First-principles data

With rVV10, we obtain for monoclinic Tl2Pb2S3 (space group C2/m) (ε_biax = +2% in the (001) plane, all other strains zero) a lowest optical phonon at the zone centre (negative if imaginary) of 30.96 cm⁻¹.
Calculations on BaSrNCl (space group R3m) with PBEsol yield a lowest optical phonon at the zone centre (negative if imaginary) of 80.67 cm⁻¹, a mean lattice thermal conductivity at 300 K of 1.987 W/(m K), a lattice thermal conductivity across the c axis at 300 K of 2.406 W/(m K), a lattice thermal conductivity along the c axis at 300 K of 1.150 W/(m K) and a mean lattice thermal conductivity at 300 K with a single isotope of each element of 1.996 W/(m K).
With r²SCAN+rVV10, we obtain for TlGaSSe (space group C2/m) a lowest optical phonon at the zone centre (negative if imaginary) of 33.57 cm⁻¹.
Calculations on In3Ga2As2Sb3 (space group R3m) with r2SCAN yield a lowest optical phonon at the zone centre (negative if imaginary) of 29.25 cm⁻¹, a mean lattice thermal conductivity at 300 K of 13.28 W/(m K), a lattice thermal conductivity across the c axis at 300 K of 14.69 W/(m K) and a mean lattice thermal conductivity at 300 K with a single isotope of each element of 13.38 W/(m K).
With PET-MAD-S 1.6 (machine-learned potential), we obtain for LaAl2Si2 (space group P-3m1) (+3% biaxial strain in the (0001) plane) a lowest optical phonon at the zone centre (negative if imaginary) of 115.5 cm⁻¹.
Calculations on tetragonal CaCdGa3 (space group I-4m2) with PBEsol yield a lowest optical phonon at the zone centre (negative if imaginary) of 55.97 cm⁻¹.
Calculations on orthorhombic Na2CuAs (space group Cmcm) (+1% [001] uniaxial strain) with HSE06 yield a lowest optical phonon at the zone centre (negative if imaginary) of 90.80 cm⁻¹.
Calculations on rhombohedral In3Al2AsSb4 (space group R3m) with PET-MAD-S 1.6+D3(BJ) (machine-learned potential) yield a lowest optical phonon at the zone centre (negative if imaginary) of 26.46 cm⁻¹.
Calculations on hexagonal TiBiS2 (space group P-6m2) (with the lattice vectors of TiBiSe2) with LDA yield a lowest optical phonon at the zone centre (negative if imaginary) of 31.16 cm⁻¹.
With PBEsol, we obtain for tetragonal IrCoNi2Si2 (space group P4mm) (with the lattice vectors of IrPdNi2Si2) a lowest optical phonon at the zone centre (negative if imaginary) of 84.73 cm⁻¹.
Calculations on orthorhombic InGaS3 (space group Cmc2_1) with PET-OMat-S+D3(BJ) (machine-learned potential) yield a lowest optical phonon at the zone centre (negative if imaginary) of 39.92 cm⁻¹.
Calculations on cubic palladium monogermanide (space group P2_13) (with the lattice vectors of NiGe) with r2SCAN yield a lowest optical phonon at the zone centre (negative if imaginary) of 85.45 cm⁻¹.
With MACE-MPA-0 (machine-learned potential), we obtain for trigonal scandium oxysulfide (space group P-3m1) a lowest optical phonon at the zone centre (negative if imaginary) of 163.1 cm⁻¹.
With HSE06, we obtain for orthorhombic HfPtZn (space group Cmcm) a lowest optical phonon at the zone centre (negative if imaginary) of 63.96 cm⁻¹.
With PBEsol, we obtain for tetragonal MgRh2NiC (space group P4/mmm) a lowest optical phonon at the zone centre (negative if imaginary) of 114.9 cm⁻¹.
Calculations on SbAsN6 (space group R3) (+1.5% uniaxial strain along [11-20], other dimensions held) with PBEsol yield a lowest optical phonon at the zone centre (negative if imaginary) of 117.9 cm⁻¹.
Calculations on monoclinic TaNbVSi6 (space group P2) with PET-MAD-S 1.6 (machine-learned potential) yield a lowest optical phonon at the zone centre (negative if imaginary) of 151.3 cm⁻¹.
Calculations on monoclinic CoInSi (space group P2_1/m) (ε_biax = +3% in the (010) plane, all other strains zero) with PET-OMat-S (machine-learned potential) yield a lowest optical phonon at the zone centre (negative if imaginary) of 88.93 cm⁻¹.
Calculations on pyrite-type magnesium peroxide (ε_biax = -4.5% in the (001) plane, all other strains zero) with PBEsol yield a lowest optical phonon at the zone centre (negative if imaginary) of 205.0 cm⁻¹.